monoclinic Y₂Si₄CN₆ (space group P2₁/c, monoclinic)
functional: r2SCAN
bulk modulus: 180 GPa

AgRu2(P2O7)2 (space group P-1)
functional: r2SCAN
bulk modulus: 76 GPa

rhombohedral Cr₃Mo₃Ge₂ (space group R-3, rhombohedral), 2/2 superlattice
functional: SevenNet-0 (machine-learned potential)
bulk modulus: 202 GPa

orthorhombic Cs₂CoRhS₄ (space group Imm2, orthorhombic)
functional: PET-OMat-S (machine-learned potential)
remark: doubtful: it relaxed to a cell whose proportions differ from the given one's by over 8%
bulk modulus: 21 GPa

tetragonal CuAlSnSe₄ (space group I-4, tetragonal)
functional: r2SCAN
bulk modulus: 39 GPa

orthorhombic Ca₃AlAs₃ (space group Pnma, orthorhombic)
functional: r2SCAN+rVV10
bulk modulus: 52 GPa

cubic NbMnRuAl (space group F-43m, cubic)
functional: r2SCAN
bulk modulus: 162 GPa

orthorhombic Ba₂CuPdSn₆ (space group Amm2, orthorhombic)
functional: PET-MAD-S 1.6 (machine-learned potential)
bulk modulus: 54 GPa

orthorhombic MgIn₂S₄ (space group Imma, orthorhombic)
functional: PBE+D3
bulk modulus: 72 GPa

orthorhombic Rh₅Ni (space group Cmmm, orthorhombic), lattice parameters set to Rh₅Pt values
functional: r2SCAN
bulk modulus: 200 GPa

In5GaN2P2As2 (space group P1)
functional: PET-MAD-S 1.6 (machine-learned potential)
bulk modulus: 79 GPa

tetragonal TaV₄CoGa₄ (space group P4/m, tetragonal)
functional: r2SCAN
bulk modulus: 140 GPa